L10 TiRh, (101) surface, TiRh-terminated, with TiRh beneath by DFT-r2SCAN -> surface energy σ 1.76 J/m²
LaMnC (space group No. 129) by r2SCAN+rVV10 -> interband ε<sub>2</sub> at 3 eV 11, interband ε<sub>2</sub> at 5 eV 9.6
RbMn(PO4)2 (space group P-1) by r2SCAN+U -> total magnetic moment per atom 0.17 μB/atom
PdCu<sub>2</sub>Zn (space group No. 119) by DFT-r2SCAN -> interband ε<sub>2</sub> at 3 eV 7.9, interband ε<sub>2</sub> at 5 eV 6.0
VFeAlC (space group No. 164) by DFT-r2SCAN -> V<sub>zz</sub>(Al) -2.89 ×10²¹ V/m², EFG asymmetry parameter η at the Al site 0.00, abs(C<sub>Q</sub>) for Al 10.2 MHz, highest zero-field quadrupole resonance frequency of the Al nuclei 3.07 MHz
TiNi<sub>6</sub>Zn (space group No. 123) by DFT-r2SCAN -> Ni–Ni nearest-neighbor distance 2.51 Å, distance between the nearest nickel and zinc atoms 2.51 Å, distance between the nearest titanium and nickel atoms 2.51 Å
CaLa<sub>5</sub>Se<sub>6</sub> (space group No. 12) by r2SCAN+rVV10 -> position of the reflectivity dip 420 nm, reflectance at the dip minimum 8 %
Ti<sub>2</sub>Rh<sub>2</sub>SbAs (space group No. 6), O<sub>As</sub> defect, 1a position with (x, y, z) = (0.25, 0, 0.24) by r2SCAN with HSE06 band edges (remark: further charges may be stable) -> zero-phonon transition energy for hole capture by the q = -2 defect 0.80 eV, relaxation energy for hole capture in charge state -2 0.12 eV, mean energy of the phonons coupled to hole capture by a centre of charge -2 28 meV, Huang–Rhys factor (lower bound) for hole capture in the -2 charge state 4.2, classical barrier for nonradiative hole capture in charge state -2 0.99 eV, luminescence peak if a centre of charge -2 captures a hole radiatively 0.68 eV
ordered Hf<sub>0.75</sub>Zr<sub>0.25</sub>S<sub>2</sub> (space group No. 166), V<sub>S</sub> defect, 18h site at (0.17, 0.83, 0.09) by DFT-HSE06 (remark: further charges may be stable) -> (+/2+) defect level above the top of the valence band 1.62 eV, (+/2+) defect level below the bottom of the conduction band 0.09 eV, (0/+) defect level above the top of the valence band 1.68 eV, (0/+) defect level below the bottom of the conduction band 0.02 eV
In<sub>4</sub>Sn (space group No. 87) by r2SCAN+rVV10 -> volume per atom 26.0 Å³/atom
SrCaMnF<sub>6</sub> (space group No. 149) by r2SCAN+U -> modulus of rigidity (G) 25.1 GPa, Young's modulus of elasticity 66.8 GPa, transverse contraction ratio 0.33, D<sub>calc</sub> 3.51 g/cc, bulk modulus B 59.8 GPa, universal anisotropy factor A<sub>U</sub> 1.3
CuBe<sub>6</sub>BSe<sub>8</sub> (space group No. 111), temperature: 300 by Boltzmann equation in PET-MAD, on a structure that the potential relaxed and DFT didn't -> average lattice thermal conductivity at 300 K from the Boltzmann transport equation with a machine-learned potential 23.67 W m-1 K-1, phonon thermal conductivity in the direction of highest conductivity at 300 K from Boltzmann transport calculations with an ML potential 25.19 W m-1 K-1, κ<sub>L</sub> along the lowest-κ direction at 300 K (MLIP, BTE) 20.61 W m-1 K-1, ratio of largest to smallest principal lattice thermal conductivity at 300 K from the phonon Boltzmann equation with a machine-learnt potential 1.22, κ<sub>L</sub>,avg (300 K, isotopically pure, BTE, MLIP) 27.02 W m-1 K-1, MLIP-BTE average phonon linewidth normalized by frequency at 300 K 0.49 %
Al<sub>2</sub>VBr<sub>8</sub> (space group No. 12) by r2SCAN+U+rVV10 -> average spin moment per V atom including induced moments 3 Bohr magnetons
Tl2SnGeTe4 (space group I-42m), (310) surface by DFT-r2SCAN -> surface energy σ 0.17 J/m²
Cs<sub>2</sub>RbBiCl<sub>6</sub> (space group No. 14) by r2SCAN+rVV10 -> E above hull 21 meV/atom, cohesive energy E<sub>c</sub> 3.23 eV/atom, D<sub>calc</sub> 3.55 g/cc, formation energy per atom including spin-orbit coupling -1.900 eV/atom
pyrochlore Tl<sub>2</sub>Ge<sub>2</sub>O<sub>7</sub> by derived from HSE06 and from an estimate of the branch point (r2SCAN) -> shifted BPE referenced to the bottom of the conduction band 1.560 eV
C14H8AuP6O2 (space group P-1), at 3 GPa by r2SCAN+D3(BJ) -> calculated E<sub>g</sub> 0.00 eV
YRu<sub>2</sub>P<sub>2</sub> (space group No. 139) by DFT-r2SCAN -> ⟨q<sub>Bader</sub>⟩(Y) 1.75 e, ⟨q<sub>Bader</sub>⟩(Ru) -0.34 e, ⟨q<sub>Bader</sub>⟩(P) -0.54 e
MgZrN2 (space group R-3m), interstitial Zr by r2SCAN with HSE06 band edges (remark: further charges may be stable) -> number of unpaired electrons per defect of charge +3 1
calcium carbide-III, n-type carriers by HSE06 + spin-orbit coupling -> maximum S²σ/τ at 300 K 7.6 ×10¹⁰ W/(m K² s), maximum S²σ/τ at 600 K 21 ×10¹⁰ W/(m K² s), maximum S²σ/τ at 900 K 38 ×10¹⁰ W/(m K² s)
Y<sub>4</sub>IrIn (space group No. 216) by DFT-r2SCAN -> logarithmic derivative of the magnetic moment with respect to volume 7.75, bulk modulus B 68.1 GPa
SrLaNi4Si2 (space group P-6m2) by DFT-r2SCAN -> distance between the nearest nickel and silicon atoms 2.35 Å, distance between the nearest lanthanum and nickel atoms 2.88 Å, distance between the nearest strontium and nickel atoms 3.02 Å
clinopyroxene zinc metasilicate (space group No. 15), (110) surface, terminated by O (out of SiO<sub>2</sub>), with SiO (out of SiO<sub>2</sub>) and O beneath by DFT-r2SCAN -> surface energy σ 1.15 J/m²
Ba2SrV2O8 (space group R-3m) by AM05 (remark: doubtful: it includes the strain energy of another functional's geometry) -> formation energy per atom -2.84 eV/atom